First-principles data

r2SCAN with HSE06 band edges gives Li on Zn's site in Zn3InGaO6 (space group R3m) (site 3a at 0 0 0.12) a zero phonon line (electron capture at charge 0) of 2.15 eV, a relaxation energy (electron capture at charge 0) of 0.81 eV, a mean phonon energy (electron capture at charge 0) of 47 meV, a lower bound on the Huang Rhys factor (electron capture at charge 0) of 17.5, a classical barrier to nonradiative capture (electron capture at charge 0) of 0.55 eV and an emission peak if radiative (electron capture at charge 0) of 1.33 eV.
r2SCAN with HSE06 band edges gives Si incorporated on the Ga sublattice in Sc₃Ga₅O₁₂ (space group Ia3̄d) (24d site (0.38, 0, 0.25)) (remark: further charges may be stable) a zero phonon line (hole capture at charge 0) of 4.97 eV, a relaxation energy (hole capture at charge 0) of 0.82 eV, a mean phonon energy (hole capture at charge 0) of 67 meV, a lower bound on the Huang Rhys factor (hole capture at charge 0) of 12.2, a classical barrier to nonradiative capture (hole capture at charge 0) of 5.30 eV and an emission peak if radiative (hole capture at charge 0) of 4.16 eV.
r2SCAN with HSE06 band edges gives N incorporated on the Se sublattice in GaPSeS₃ (space group P1) (remark: further charges may be stable) a zero phonon line (electron capture at charge 0) of 2.30 eV, a relaxation energy (electron capture at charge 0) of 0.64 eV, a mean phonon energy (electron capture at charge 0) of 53 meV, a lower bound on the Huang Rhys factor (electron capture at charge 0) of 12.0, a classical barrier to nonradiative capture (electron capture at charge 0) of 1.08 eV and an emission peak if radiative (electron capture at charge 0) of 1.66 eV.
r2SCAN with HSE06 band edges gives V on Ta's site in AgTaO3 (space group R-3c) (remark: further charges may be stable) a zero phonon line (hole capture at charge -1) of 1.94 eV, a relaxation energy (hole capture at charge -1) of 0.70 eV, a mean phonon energy (hole capture at charge -1) of 80 meV, a classical barrier to nonradiative capture (hole capture at charge -1) of 0.56 eV, an emission peak if radiative (hole capture at charge -1) of 1.25 eV and an emission width at 300 K (hole capture at charge -1) of 0.58 eV.
r2SCAN+rVV10 with HSE06 band edges gives Bi incorporated on the S sublattice in 2H-tungsten disulfide (space group P6₃/mmc) a zero phonon line (electron capture at charge 0) of 1.28 eV, a relaxation energy (electron capture at charge 0) of 0.08 eV, an emission peak if radiative (electron capture at charge 0) of 1.20 eV and an emission width at 300 K (electron capture at charge 0) of 0.15 eV.
r2SCAN with HSE06 band edges predicts that Bi on the Ge site in eulytite-type bismuth germanate has a zero phonon line (hole capture at charge -3) of 3.22 eV, a relaxation energy (hole capture at charge -3) of 0.92 eV, a mean phonon energy (hole capture at charge -3) of 41 meV, a classical barrier to nonradiative capture (hole capture at charge -3) of 1.44 eV, an emission peak if radiative (hole capture at charge -3) of 2.30 eV and an emission width at 300 K (hole capture at charge -3) of 0.56 eV.
r2SCAN with HSE06 band edges gives I on Se's site in Na2Se3 (space group Pnma) (site 4c at 0.02 0.25 0.65) (remark: further charges may be stable) a zero phonon line (electron capture at charge +1) of 0.84 eV and a classical barrier to nonradiative capture (electron capture at charge +1) of 0.02 eV.
r2SCAN with HSE06 band edges predicts that a Zr self-interstitial in Zr(PO₄)F (space group C2/c) (remark: further charges may be stable) has a zero phonon line (hole capture at charge +3) of 3.10 eV, a relaxation energy (hole capture at charge +3) of 1.39 eV, a mean phonon energy (hole capture at charge +3) of 72 meV, a lower bound on the Huang Rhys factor (hole capture at charge +3) of 19.1, a classical barrier to nonradiative capture (hole capture at charge +3) of 0.53 eV and an emission peak if radiative (hole capture at charge +3) of 1.71 eV.
r2SCAN+rVV10 with HSE06 band edges predicts that F incorporated on the Te sublattice in BiGaTe (space group Cm) (Wyckoff site 2a, x = 0.25, y = 0, z = 0.68) has a zero phonon line (hole capture at charge 0) of 0.86 eV and a relaxation energy (hole capture at charge 0) of 0.59 eV.
r2SCAN with HSE06 band edges gives N incorporated on the O sublattice in BiSc(BO₃)₂ (space group R3̄) a zero phonon line (electron capture at charge 0) of 3.55 eV, a relaxation energy (electron capture at charge 0) of 1.18 eV, a mean phonon energy (electron capture at charge 0) of 74 meV, a lower bound on the Huang Rhys factor (electron capture at charge 0) of 15.9, a classical barrier to nonradiative capture (electron capture at charge 0) of 1.19 eV and an emission peak if radiative (electron capture at charge 0) of 2.37 eV.
r2SCAN with HSE06 band edges predicts that a S vacancy defect in Rb₂Cu₂TiS₄ (space group P4₂/mcm) (remark: further charges may be stable) has a zero phonon line (hole capture at charge 0) of 1.64 eV, a relaxation energy (hole capture at charge 0) of 0.52 eV, a mean phonon energy (hole capture at charge 0) of 15 meV and an emission peak if radiative (hole capture at charge 0) of 1.12 eV.
r2SCAN with HSE06 band edges gives N incorporated on the O sublattice in Lu₂WO₆ (space group P2₁2₁2₁) (Wyckoff site 4a, x = 0.18, y = 0.64, z = 0.82) (remark: further charges may be stable) a zero phonon line (electron capture at charge 0) of 2.81 eV, a relaxation energy (electron capture at charge 0) of 1.54 eV, a mean phonon energy (electron capture at charge 0) of 51 meV, a lower bound on the Huang Rhys factor (electron capture at charge 0) of 30.5, a classical barrier to nonradiative capture (electron capture at charge 0) of 0.26 eV and an emission peak if radiative (electron capture at charge 0) of 1.26 eV.
r2SCAN+rVV10 with HSE06 band edges predicts that Cd on the Rb site in rubidium tetrachlorocadmate (Rb₂CdCl₄) (space group I4/mmm) has a zero phonon line (hole capture at charge -1) of 3.31 eV, a relaxation energy (hole capture at charge -1) of 1.24 eV, a mean phonon energy (hole capture at charge -1) of 15 meV, a lower bound on the Huang Rhys factor (hole capture at charge -1) of 82.4, a classical barrier to nonradiative capture (hole capture at charge -1) of 0.87 eV and an emission peak if radiative (hole capture at charge -1) of 2.07 eV.
r2SCAN with HSE06 band edges predicts that C on O's site in Bi2O2(SeO4) (space group Ccce) (site 16i at 0.16 0.18 0.41) (remark: further charges may be stable) has a zero phonon line (electron capture at charge +2) of 1.89 eV, a relaxation energy (electron capture at charge +2) of 1.85 eV, a mean phonon energy (electron capture at charge +2) of 33 meV, a lower bound on the Huang Rhys factor (electron capture at charge +2) of 55.9 and a classical barrier to nonradiative capture (electron capture at charge +2) of 0.00 eV.
DFT-HSE06 gives Ni incorporated on the C sublattice in 3C-silicon carbide a zero phonon line (hole capture at charge +1) of 1.72 eV, a relaxation energy (hole capture at charge +1) of 0.75 eV, a mean phonon energy (hole capture at charge +1) of 49 meV, a classical barrier to nonradiative capture (hole capture at charge +1) of 0.31 eV, an emission peak if radiative (hole capture at charge +1) of 0.97 eV and an emission width at 300 K (hole capture at charge +1) of 0.53 eV.
r2SCAN with HSE06 band edges predicts that Y on Si's site in diamond cubic Si (space group Fd-3m) has a zero phonon line (hole capture at charge -1) of 0.75 eV, a relaxation energy (hole capture at charge -1) of 0.23 eV, a mean phonon energy (hole capture at charge -1) of 25 meV, a lower bound on the Huang Rhys factor (hole capture at charge -1) of 9.1, a classical barrier to nonradiative capture (hole capture at charge -1) of 0.31 eV and an emission peak if radiative (hole capture at charge -1) of 0.53 eV.
DD-RSH-CAM gives Sr incorporated on the In sublattice in indium phosphide (InP) a zero phonon line (electron capture at charge 0) of 0.99 eV, a relaxation energy (electron capture at charge 0) of 0.31 eV, a mean phonon energy (electron capture at charge 0) of 19 meV, a lower bound on the Huang Rhys factor (electron capture at charge 0) of 15.9, a classical barrier to nonradiative capture (electron capture at charge 0) of 0.38 eV and an emission peak if radiative (electron capture at charge 0) of 0.68 eV.
DFT-HSE06 gives an O vacancy defect in cubic scandium oxide a zero phonon line (hole capture at charge +1) of 3.40 eV, a relaxation energy (hole capture at charge +1) of 1.16 eV, a mean phonon energy (hole capture at charge +1) of 59 meV, a lower bound on the Huang Rhys factor (hole capture at charge +1) of 19.7, a classical barrier to nonradiative capture (hole capture at charge +1) of 1.07 eV and an emission peak if radiative (hole capture at charge +1) of 2.24 eV.
r2SCAN with HSE06 band edges predicts that N incorporated on the O sublattice in Bi₃Ga₅O₁₂ (space group Ia3̄d) has a zero phonon line (electron capture at charge 0) of 3.34 eV, a relaxation energy (electron capture at charge 0) of 0.81 eV, a mean phonon energy (electron capture at charge 0) of 50 meV, a lower bound on the Huang Rhys factor (electron capture at charge 0) of 16.2, a classical barrier to nonradiative capture (electron capture at charge 0) of 1.96 eV and an emission peak if radiative (electron capture at charge 0) of 2.52 eV.
r2SCAN with HSE06 band edges gives an O self-interstitial in Ga₃AlO₆ (space group R3̄) a zero phonon line (hole capture at charge -2) of 3.16 eV, a relaxation energy (hole capture at charge -2) of 1.51 eV, a mean phonon energy (hole capture at charge -2) of 44 meV, a classical barrier to nonradiative capture (hole capture at charge -2) of 0.45 eV, an emission peak if radiative (hole capture at charge -2) of 1.65 eV and an emission width at 300 K (hole capture at charge -2) of 0.73 eV.
r2SCAN+rVV10 with HSE06 band edges gives a S vacancy defect in AgIn₂AsS₂ (space group I4̄m2) (remark: further charges may be stable) a zero phonon line (hole capture at charge +1) of 0.40 eV, a relaxation energy (hole capture at charge +1) of 0.63 eV, a mean phonon energy (hole capture at charge +1) of 10 meV, a lower bound on the Huang Rhys factor (hole capture at charge +1) of 61.7 and a classical barrier to nonradiative capture (hole capture at charge +1) of 0.02 eV.
r2SCAN with HSE06 band edges predicts that N incorporated on the Si sublattice in Ca₃SiO (space group Pnma) has a zero phonon line (hole capture at charge 0) of 0.43 eV and a relaxation energy (hole capture at charge 0) of 0.30 eV.
r2SCAN+rVV10 with HSE06 band edges predicts that O on the Te site in Rb₅LiO₂Te (space group P4/mmm) has a zero phonon line (electron capture at charge +1) of 1.42 eV, a relaxation energy (electron capture at charge +1) of 0.48 eV, a mean phonon energy (electron capture at charge +1) of 22 meV, a lower bound on the Huang Rhys factor (electron capture at charge +1) of 22.1 and an emission peak if radiative (electron capture at charge +1) of 0.94 eV.
r2SCAN with HSE06 band edges predicts that Mg incorporated on the Al sublattice in GaAl₃O₆ (space group P1̄) (Wyck. 2i, x/a = 0.32, y/b = 0.08, z/c = 0.68) (remark: further charges may be stable) has a zero phonon line (electron capture at charge 0) of 4.36 eV, a relaxation energy (electron capture at charge 0) of 1.26 eV, a mean phonon energy (electron capture at charge 0) of 68 meV, a lower bound on the Huang Rhys factor (electron capture at charge 0) of 18.6, a classical barrier to nonradiative capture (electron capture at charge 0) of 1.91 eV and an emission peak if radiative (electron capture at charge 0) of 3.10 eV.
r2SCAN+rVV10 with HSE06 band edges gives Cd on the Te site in cadmium telluromolybdate (CdMoTeO₆) (space group P4̄2₁m) a zero phonon line (electron capture at charge 0) of 2.27 eV and a classical barrier to nonradiative capture (electron capture at charge 0) of 0.00 eV.
r2SCAN with HSE06 band edges gives In incorporated on the Zn sublattice in Zn₃P₂S₈ (space group P4̄n2) (4h site at (0, 0.5, 0.02)) (remark: further charges may be stable) a zero phonon line (hole capture at charge -1) of 2.38 eV, a relaxation energy (hole capture at charge -1) of 0.74 eV, an emission peak if radiative (hole capture at charge -1) of 1.64 eV and an emission width at 300 K (hole capture at charge -1) of 0.48 eV.
r2SCAN+rVV10 with HSE06 band edges gives F incorporated on the Te sublattice in Cd₃ZnTe₄ (space group I4̄2m) a zero phonon line (electron capture at charge 0) of 1.06 eV, a relaxation energy (electron capture at charge 0) of 0.98 eV, a mean phonon energy (electron capture at charge 0) of 10 meV, a lower bound on the Huang Rhys factor (electron capture at charge 0) of 96.7 and a classical barrier to nonradiative capture (electron capture at charge 0) of 0.00 eV.
DD-RSH-CAM predicts that an interstitial Pd atom in diamond (carbon) has a zero phonon line (hole capture at charge -1) of 4.15 eV, a relaxation energy (hole capture at charge -1) of 0.06 eV and an emission width at 300 K (hole capture at charge -1) of 0.13 eV.
r2SCAN with HSE06 band edges gives an O vacancy defect in Sr₂Bi₂O₂S₃ (space group C2/m) a zero phonon line (hole capture at charge +1) of 1.08 eV, a relaxation energy (hole capture at charge +1) of 1.17 eV, a mean phonon energy (hole capture at charge +1) of 13 meV, a lower bound on the Huang Rhys factor (hole capture at charge +1) of 88.3 and a classical barrier to nonradiative capture (hole capture at charge +1) of 0.00 eV.
r2SCAN with HSE06 band edges gives an O vacancy defect in rhombohedral lanthanum oxyfluoride (remark: further charges may be stable) a zero phonon line (hole capture at charge +1) of 3.50 eV, a relaxation energy (hole capture at charge +1) of 1.15 eV, a mean phonon energy (hole capture at charge +1) of 39 meV, a lower bound on the Huang Rhys factor (hole capture at charge +1) of 29.7, a classical barrier to nonradiative capture (hole capture at charge +1) of 1.19 eV and an emission peak if radiative (hole capture at charge +1) of 2.34 eV.
r2SCAN with HSE06 band edges gives a P vacancy defect in BaP₁₀ (space group Cmc2₁) (Wyckoff site 4a, x = 0, y = 0.45, z = 0.94) (remark: further charges may be stable) a zero phonon line (electron capture at charge 0) of 1.17 eV and a classical barrier to nonradiative capture (electron capture at charge 0) of 0.01 eV.
r2SCAN with HSE06 band edges gives Cr incorporated on the Zn sublattice in YZn₃N₃ (space group P6₃/mmc) (4f position, fractional coordinates 1/3, 2/3, 0.63) a zero phonon line (hole capture at charge +1) of 0.95 eV and a classical barrier to nonradiative capture (hole capture at charge +1) of 0.04 eV.